DFT results

Compound	Symmetry	Functional	Remark	Total magnetic moment [μB per formula unit]
MnCo₄MgAl₂	Pmmm, #47	HSE06	doubtful: the cell isn't fully relaxed; another spin order may be lower	10.15
LiOH	P4/nmm, #129	r2SCAN+rVV10	-	0.00
TaMo₃Se₆Te₂	P3m1, #156	r2SCAN+D3(BJ)	another spin order may be lower	0.76
CoAgCu₃	R3m, #160	vdW-DF-C09	another spin order may be lower	1.58
Ni₃ZnPt₂	C2/m, #12	PBE	another spin order may be lower	1.64
LaMn₂Ge₂N	Cmmm, #65	optB86b-vdW	-	0.00
KGeH₃	R3m, #160	r2SCAN+rVV10	-	0.00
YAgTe2	P3m1	r2SCAN+rVV10	-	0.00
Ho₂NiTe₂	P4̄m2, #115	r2SCAN	4f moments left out	0.00
SrZrSiO₅	C2/c, #15	r2SCAN	-	0.00
RaY₂NiO₅	Immm, #71	r2SCAN	-	0.00
LiBe₂BS₄	Pmn2₁, #31	PBEsol	-	0.00
CsLiCl₂	P4/nmm, #129	r2SCAN	-	0.00
Ti₃Nb₂Sb	C222, #21	r2SCAN	the magnetic order is undecided	0.00
NbGe₆	I222, #23	r2SCAN	-	0.00
Ti₂Fe₃P	P6₃/mmc, #194	r2SCAN	-	4.59
Li₂B₂S₅	Cmcm, #63	PBEsol	-	0.00
RbNbO₃	Fd3̄m, #227	r2SCAN	-	0.00
TaO₂F	P4/mmm, #123	r2SCAN+rVV10	-	0.00
MnFeCo₃	I4mm, #107	r2SCAN	-	11.68
CsUF₆	R3̄, #148	r2SCAN	-	1.00
Cs3MnCl5	I4/mcm	LDA	other calculations of this phase find no net moment	5.00
Rb₂TlVF₆	P1̄, #2	r2SCAN	another spin order may be lower	2.0
MnP-type NiGe	-	r2SCAN-L	-	0.00